At the DFT (PBE) level, AlCdCuNi (space group F$\bar{4}$3m) shows a volume of 14.4 Å³/atom.